DFT results

tetragonal NiPt6Cu (space group No. 123)
functional: DFT-r2SCAN
unit cell volume: 115.0 Å³
number of formula units Z: 1
volume per atom: 14.37 Å³

KNa2SbBr6 (space group P4/m)
functional: PET-MAD-S 1.6 (machine-learned potential)
volume of the conventional unit cell: 360.0 Å³
number of atoms in the cell: 10
volume per atom: 36.00 Å³

tetragonal AgCd2AlSe4 (space group No. 121)
functional: MN15
unit cell volume (Z = 2): 421.5 Å³

triclinic C3H5NSe2 (space group No. 2)
functional: r²SCAN+D3(BJ)
cell volume V (22 atoms): 281.0 Å³

PbGe2Si5 (space group Cm)
functional: DFT-r2SCAN
conventional cell volume (16 atoms): 364.6 Å³

monoclinic CdHg3Se4 (space group No. 8)
functional: DFT-r2SCAN
volume of the conventional unit cell: 470.5 Å³
number of formula units Z: 2
volume per atom: 29.41 Å³

hcp palladium (space group No. 194)
functional: GFN1-xTB (tight binding)
cell volume V: 31.76 Å³
number of atoms in the cell: 2

rhombohedral In5Ga2PAs6 (space group No. 160)
functional: SevenNet-0 (machine-learned potential)
unit cell volume (hexagonal axes, Z = 3): 1152 Å³
volume per atom: 27.44 Å³

MgTe (space group Fm-3m)
functional: PET-MAD-S 1.6 (machine-learned potential)
volume of the unit cell (Z = 4): 210.9 Å³
volume per atom: 26.37 Å³

ilmenite cadmium metastannate
functional: DFT-r2SCAN
volume of the conventional unit cell (hexagonal axes): 390.1 Å³
number of atoms in the cell: 30
volume per atom: 13.00 Å³

monoclinic V5Se2S2 (space group No. 12)
functional: DFT-PBEsol
unit cell volume: 258.5 Å³
number of atoms in the cell: 18

orthorhombic TiCr2NbO8 (space group No. 21)
functional: DFT-r2SCAN
cell volume (Z = 2): 274.7 Å³
volume per atom: 11.45 Å³

Sn2CuIn2 (space group C2/m)
functional: DFT-r2SCAN
volume of the conventional unit cell (Z = 2): 236.1 Å³

orthorhombic CsYZnSe3 (space group No. 63)
functional: DFT-r2SCAN
cell volume V: 733.0 Å³
number of formula units Z: 4

ScPtPd2 (space group P4/mmm)
functional: DFT-PBEsol
cell volume: 61.41 Å³
number of formula units Z: 1

orthorhombic BiCdInS4 (space group No. 74)
functional: r²SCAN+rVV10
unit cell volume: 694.1 Å³
number of atoms in the cell: 28
volume per atom: 24.79 Å³